Computed values

Br2CdH2O2Yb (P3m1)
functional: r2SCAN+rVV10
electrons per atom (filled shells, Yb 5d): 1.0
band centre from the Fermi level (filled shells, Yb 5d): -6.01 eV
electrons per atom (filled shells, Yb 4f): 13.7
band centre from the Fermi level (filled shells, Yb 4f): -0.37 eV
electrons per atom (filled shells, Cd 4d): 10
band centre from the Fermi level (filled shells, Cd 4d): -10.14 eV

Co2O8PbV2 (I4_1cd)
functional: r2SCAN+U
bulk over shear modulus: 1.93
longitudinal sound speed: 5.18 km/s
transverse sound speed: 2.87 km/s
mean sound speed: 3.20 km/s
Debye temperature: 410 K
minimum lattice thermal conductivity: 1.1 W/(m K)

NbBS (R-3m)
functional: r2SCAN+rVV10
absorption of a small sphere in water (400 to 700 nm): 11 μm²/μm³
absorption of a small sphere in water (700 to 1350 nm): 6.4 μm²/μm³

Ca2S5Sb2 (P2_1/c)
functional: r2SCAN with spin–orbit coupling
undoped conductivity over relaxation time (best conducting, 900 K): 0.00071 ×10¹⁸ per Ω m s
undoped conductivity over relaxation time (second, 900 K): 0.00034 ×10¹⁸ per Ω m s
undoped conductivity over relaxation time (third, 900 K): 3.1e-06 ×10¹⁸ per Ω m s

Mg2N15Sc2Ti5V6 (C2/m)
functional: r2SCAN
formation energy: -1.6 eV/atom

Br6Cu2Pu (P2_1/c)
functional: r2SCAN+U+rVV10
volume: 28 Å³/atom

Ca2O8PaPu (Cmmm)
functional: r2SCAN
calculated least direct gap: 1.36 eV
calculated band gap with spin-orbit coupling: 1.15 eV

Ag2Ga2MgY2 (C2/m)
functional: PET-MAD-S 1.6 (machine-learned potential)
transverse speed of sound in a polycrystal: 2.266 km/s
elastic Debye temperature: 272.1 K

Y4GaSe3 (Cmmm)
functional: r2SCAN
unscreened plasma energy of free electrons: 3.63 eV
least unscreened plasma energy over polarisations: 3.43 eV
lowest plasmon: 15.93 eV
sunlight absorbed by an opaque piece: 57 %
daylight through a 10 nm film: 50 %
width of hyperbolic range: 0.00 eV

rock-salt HfC (Fm-3m)
functional: MS2
density of states within about 0.2 eV of the Fermi level: 0.130 states/eV per atom

Mg6NaS8Tl (Fm-3m)
functional: r2SCAN
net magnetic moment: 0.0 μB/atom

CdMgSe2 (P-4m2), temperature: 300
functional: HSE06
lattice thermal conductivity in its best direction at 300 K by the Boltzmann equation in HSE06: 8.72 W/(m K)
mean lattice thermal conductivity with one isotope of each element at 300 K by the Boltzmann equation in HSE06: 8.54 W/(m K)
share of the heat-carrying phonons' scattering that is by four-phonon collisions at 300 K by the Boltzmann equation in HSE06: 18.9 %
free path beyond which half of the heat is carried at 300 K by the Boltzmann equation in HSE06: 94.8 nm
lattice thermal conductivity along a at 300 K by the Boltzmann equation in HSE06: 8.72 W/(m K)
lattice thermal conductivity along b at 300 K by the Boltzmann equation in HSE06: 8.72 W/(m K)

LuNaTe2 (R-3m)
functional: HSE06+BSE
remark: doubtful
binding energy of the lowest direct exciton: 0.390 eV
energy of the lowest bright exciton: 2.741 eV
refractive index at 589 nm with excitons: 3.287

Ag2F8ScSr (P-1)
functional: r2SCAN
volume: 14 Å³/atom

CdGa15Hg7InO32 (R3m)
functional: HSE06
calculated band gap with spin-orbit coupling: 2.19 eV

β-Sr2SiO4 (P21/c)
functional: r2SCAN
strongest Raman line: 837 cm-1
strongest Raman line percent of area: 26
strongest Raman line efficiency: 29 ×10⁻⁹ per cm per sr
total Raman efficiency: 110 ×10⁻⁹ per cm per sr
mean electronic permittivity: 3.07

rutile O2Ti (P4_2/mnm), B_Ti, growth conditions giving the lowest defect formation energy
functional: r2SCAN with HSE06 band edges
remark: further charges may be stable
formation energy with Fermi level in mid gap: 1.40 eV

awaruite (FeNi3)
functional: rev-vdW-DF2
elastic constant C33: 292 GPa
elastic constant C44: 134 GPa
elastic constant C66: 134 GPa
experiment: C44 124 GPa (298 K)

Fr2ZnF5 (P4/mmm), +2% uniaxial strain along [110]
functional: HSE06
lowest optical phonon at the zone centre (negative if imaginary): 38.79 cm⁻¹

AlK2RbSb2 (Ibam)
functional: r2SCAN+rVV10
energy above hull: 19 meV/atom
cohesive energy: 2.55 eV/atom
density: 3.12 g/cm³
formation energy with spin-orbit coupling: -0.549 eV/atom

C10H22I2N10NiS2 (P-1)
functional: r2SCAN+rVV10
formation energy: -0.1 eV/atom

BaP2Pt2 (I4/mmm)
functional: r2SCAN
states at the Fermi level per eV per atom of its element (Ba 5d): 0.53
states at the Fermi level per eV per atom of its element (Pt 5d): 0.32
states at the Fermi level per eV per atom of its element (P 3p): 0.33

AlGaO2Ti4 (P-3m1), 2/2 superlattice
functional: SevenNet-0 (machine-learned potential)
shear modulus (Hill average): 45.30 GPa
Young's modulus (Hill average): 122.2 GPa
Poisson's ratio (Hill average): 0.349
longitudinal speed of sound in a polycrystal: 6.201 km/s
transverse speed of sound in a polycrystal: 2.983 km/s
elastic Debye temperature: 424.0 K

In2N (P63mc)
functional: LDA
volume: 16 Å³/atom